Crystal & Symmetry & Method & Remark & Result \\
\hline
Ir2ZnGa & Cmmm & HSE06 hybrid DFT & - & unit cell volume 109.1 Å³; number of formula units Z 2; volume per atom 13.63 Å³ \\
Cu3Au-type Ni$_3$Sn & - & AM05 & - & unit cell volume (4 atoms) 49.54 Å³ \\
orthorhombic Tl$_5$SrTiNbSe$_8$ & P2$_1$2$_1$2 & r²SCAN+rVV10 & - & volume of the conventional unit cell (Z = 2) 948.5 Å³ \\
B2 YAu & - & DFT (PBE) & - & conventional cell volume 46.79 Å³; number of atoms in the cell 2 \\
proton-ordered ice Ic (H$_2$O) & - & r²SCAN+rVV10 & - & unit cell volume 118.2 Å³; number of formula units Z 4; volume per atom 9.850 Å³ \\
cubic double perovskite BaBiO$_3$ & - & SevenNet-l3i5 (machine-learned potential) & - & unit cell volume 694.9 Å³; number of formula units Z 8 \\
Ga2NSb & P3m1 & PET-MAD-S 1.6 (machine-learned potential) & - & cell volume V 146.9 Å³; number of formula units Z 2 \\
rhombohedral NaKH$_2$ & R3m & vdW-DF & - & volume of the conventional unit cell (hexagonal axes, 12 atoms) 232.5 Å³; volume per atom 19.38 Å³ \\
HfSnSO & P3m1 & DFT (PBEsol) & - & unit cell volume (Z = 1) 71.88 Å³ \\
trigonal WTiS$_2$Se$_2$ & P3m1 & PBE+D3(BJ) & - & volume of the unit cell 114.4 Å³; number of atoms in the cell 6; volume per atom 19.07 Å³ \\
argyrodite Li$_6$PO$_5$Br & - & HSE06 hybrid DFT & - & volume of the conventional unit cell (Z = 4) 566.6 Å³ \\
orthorhombic TiWSi$_4$ & F222 & BEEF-vdW & - & unit cell volume 330.9 Å³; number of atoms in the cell 24 \\
AlSiCN & P3m1 & DFT-LDA & - & cell volume V (Z = 1) 41.01 Å³; volume per atom 10.25 Å³ \\
rhombohedral BaPbSSe & R3m & HSE06 hybrid DFT & - & unit-cell volume (hexagonal axes) 374.5 Å³; number of atoms in the cell 12; volume per atom 31.21 Å³ \\
monoclinic HfZrCl$_8$ & P2 & PBE+D3(BJ) & - & volume of the conventional unit cell 274.1 Å³; number of formula units Z 1; volume per atom 27.41 Å³ \\
monoclinic RbLiH$_2$Br$_2$Cl$_2$ & C2 & r2SCAN meta-GGA & - & unit-cell volume 407.4 Å³; number of atoms in the cell 16 \\
orthorhombic Cs$_2$GeO$_3$ & Cmcm & HSE06 hybrid DFT & - & unit-cell volume (24 atoms) 542.9 Å³ \\
triclinic AgBiP$_2$S$_6$ & P$\bar{1}$ & BLYP & it relaxed far from the starting structure & cell volume (20 atoms) 978.8 Å³ \\
hexagonal NaCa$_2$N & P6$_3$/mmc & r2SCAN meta-GGA & - & cell volume (8 atoms) 216.3 Å³ \\
orthorhombic GeSiO$_4$ & C222$_1$ & PET-OMat-S (machine-learned potential) & - & conventional cell volume 368.1 Å³; number of atoms in the cell 24 \\
Pt4CuB2 & P-3m1 & r2SCAN meta-GGA & - & volume of the conventional unit cell 89.04 Å³; number of formula units Z 1 \\
anticotunnite Mg$_2$Si & - & PET-OMat-S (machine-learned potential) & - & conventional cell volume (12 atoms) 237.2 Å³ \\
orthorhombic Na$_2$AgI$_3$ & Immm & SevenNet-l3i5+D3(BJ) (machine-learned potential) & - & unit cell volume 366.7 Å³; number of atoms in the cell 12 \\
trigonal SrGe$_2$ & - & PET-OMAD-S (machine-learned potential) & - & unit cell volume 74.00 Å³; number of formula units Z 1 \\